DFT-r2SCAN gives ferroelectric sodium nitrite a unit cell volume (8 atoms) of 103.0 Å³.
DFT (LDA) predicts that MgIr₂Ga (space group No. 123) has a unit cell volume (Z = 1) of 55.07 Å³.
DFT-PBEsol predicts that HfTaCu (space group No. 107) has a unit cell volume (Z = 2) of 101.8 Å³.
DFT-PBEsol predicts that In₄AlGaAs₂Sb₄ (space group No. 8) has a unit cell volume of 728.7 Å³ and a number of formula units Z of 2.
MACE-MPA-0 (machine-learned potential) predicts that ordered Al₀.₅In₁.₅O₃ (space group No. 146) has a unit cell volume (hexagonal axes) of 357.0 Å³ and a number of atoms in the cell of 30.
PET-OMAD-S (machine-learned potential) predicts that Mg₄TlSb (space group No. 166) has a unit cell volume (hexagonal axes, 18 atoms) of 462.1 Å³ and a volume per atom of 25.67 Å³.
HSE12s predicts that Fe₂CoPd₃ (space group No. 10) has a unit cell volume of 88.78 Å³, a number of formula units Z of 1 and a volume per atom of 14.80 Å³.
DFT-PBE predicts that InBSF4 (space group F-43m) has a unit cell volume (Z = 4) of 377.6 Å³.
Stillinger-Weber (force field) predicts that CdZn₃Se₂Te₂ (space group No. 35) has a unit cell volume of 429.0 Å³ and a number of formula units Z of 2.
DFT (LDA) gives RuPt₃ (space group No. 221) a unit cell volume of 57.14 Å³, a number of formula units Z of 1 and a volume per atom of 14.28 Å³.
DFT-PBEsol gives Sr₂OTe (space group No. 129) a unit cell volume of 210.6 Å³ and a number of formula units Z of 2.
MACE-MPA-0 (machine-learned potential) gives CsRbCaBrI₃ (space group No. 44) a unit cell volume of 675.5 Å³ and a number of atoms in the cell of 14.